* β-lithium metatitanate, holes in the valence band: HSE06+SOC Seebeck coefficient S at room temperature and doping concentration 1e+18 cm⁻³ 702 uV/K, Seebeck coefficient S at room temperature and doping concentration 1e+19 cm⁻³ 504 uV/K, Seebeck coefficient S at room temperature and doping concentration 1e+20 cm⁻³ 307 uV/K, Seebeck coefficient S at room temperature and doping concentration 1e+21 cm⁻³ 127 uV/K
* L-antimony(III) oxyfluoride, holes in the valence band: r2SCAN+SOC Seebeck coefficient S at room temperature and doping concentration 1e+18 cm⁻³ 543 uV/K, Seebeck coefficient S at room temperature and doping concentration 1e+19 cm⁻³ 346 uV/K, Seebeck coefficient S at room temperature and doping concentration 1e+20 cm⁻³ 159 uV/K, Seebeck coefficient S at room temperature and doping concentration 1e+21 cm⁻³ 40 uV/K
* Ca3Ta4O12F2 (R-3m), electron transport: r2SCAN+SOC Seebeck coefficient S at room temperature and doping concentration 1e+18 cm⁻³ -552 uV/K, Seebeck coefficient S at room temperature and doping concentration 1e+19 cm⁻³ -359 uV/K, Seebeck coefficient S at room temperature and doping concentration 1e+20 cm⁻³ -196 uV/K, Seebeck coefficient S at room temperature and doping concentration 1e+21 cm⁻³ -75 uV/K
* C8H5N4NaO4 (P-1), electrons: r2SCAN+SOC (remark: The electrons are so heavy that they may hop rather than move in bands, which the calculation assumes) Seebeck coefficient S at room temperature and doping concentration 1e+18 cm⁻³ -676 uV/K, Seebeck coefficient S at room temperature and doping concentration 1e+19 cm⁻³ -478 uV/K, Seebeck coefficient S at room temperature and doping concentration 1e+20 cm⁻³ -281 uV/K, Seebeck coefficient S at room temperature and doping concentration 1e+21 cm⁻³ -95 uV/K
* Zn2SiO4 (I-42d), holes: r2SCAN+SOC (remark: The holes are so heavy that they may hop rather than move in bands, which the calculation assumes) Seebeck coefficient S at room temperature and doping concentration 1e+18 cm⁻³ 804 uV/K, Seebeck coefficient S at room temperature and doping concentration 1e+19 cm⁻³ 605 uV/K, Seebeck coefficient S at room temperature and doping concentration 1e+20 cm⁻³ 407 uV/K, Seebeck coefficient S at room temperature and doping concentration 1e+21 cm⁻³ 211 uV/K
* foordite tin niobate, electron transport: r2SCAN+SOC Seebeck coefficient S at room temperature and doping concentration 1e+18 cm⁻³ -694 uV/K, Seebeck coefficient S at room temperature and doping concentration 1e+19 cm⁻³ -496 uV/K, Seebeck coefficient S at room temperature and doping concentration 1e+20 cm⁻³ -300 uV/K, Seebeck coefficient S at room temperature and doping concentration 1e+21 cm⁻³ -118 uV/K
* tetragonal sodium thiophosphate (P-42_1c), holes in the valence band: r2SCAN+SOC Seebeck coefficient S at room temperature and doping concentration 1e+18 cm⁻³ 601 uV/K, Seebeck coefficient S at room temperature and doping concentration 1e+19 cm⁻³ 404 uV/K, Seebeck coefficient S at room temperature and doping concentration 1e+20 cm⁻³ 221 uV/K, Seebeck coefficient S at room temperature and doping concentration 1e+21 cm⁻³ 86 uV/K
* Cs(NH3)NH2 (Pnma), holes in the valence band: r2SCAN+SOC (remark: The holes are so heavy that they may hop rather than move in bands, which the calculation assumes) Seebeck coefficient S at room temperature and doping concentration 1e+18 cm⁻³ 788 uV/K, Seebeck coefficient S at room temperature and doping concentration 1e+19 cm⁻³ 589 uV/K, Seebeck coefficient S at room temperature and doping concentration 1e+20 cm⁻³ 391 uV/K, Seebeck coefficient S at room temperature and doping concentration 1e+21 cm⁻³ 194 uV/K
* Ba(N3)2 (barium azide) (P2_1/m), electron transport: r2SCAN+SOC Seebeck coefficient S at room temperature and doping concentration 1e+18 cm⁻³ -562 uV/K, Seebeck coefficient S at room temperature and doping concentration 1e+19 cm⁻³ -364 uV/K, Seebeck coefficient S at room temperature and doping concentration 1e+20 cm⁻³ -174 uV/K, Seebeck coefficient S at room temperature and doping concentration 1e+21 cm⁻³ -33 uV/K
* HoBi2O4Br (P4/mmm), holes in the valence band: r2SCAN+SOC Seebeck coefficient S at room temperature and doping concentration 1e+18 cm⁻³ 578 uV/K, Seebeck coefficient S at room temperature and doping concentration 1e+19 cm⁻³ 381 uV/K, Seebeck coefficient S at room temperature and doping concentration 1e+20 cm⁻³ 195 uV/K, Seebeck coefficient S at room temperature and doping concentration 1e+21 cm⁻³ 78 uV/K
* Sr3Te2S (P-3m1), holes in the valence band: r2SCAN+SOC Seebeck coefficient S at room temperature and doping concentration 1e+18 cm⁻³ 405 uV/K, Seebeck coefficient S at room temperature and doping concentration 1e+19 cm⁻³ 216 uV/K, Seebeck coefficient S at room temperature and doping concentration 1e+20 cm⁻³ 80 uV/K, Seebeck coefficient S at room temperature and doping concentration 1e+21 cm⁻³ 28 uV/K
* Ba6OSe3S2 (C2/m), electron transport: r2SCAN+SOC Seebeck coefficient S at room temperature and doping concentration 1e+18 cm⁻³ -470 uV/K, Seebeck coefficient S at room temperature and doping concentration 1e+19 cm⁻³ -282 uV/K, Seebeck coefficient S at room temperature and doping concentration 1e+20 cm⁻³ -128 uV/K, Seebeck coefficient S at room temperature and doping concentration 1e+21 cm⁻³ -30 uV/K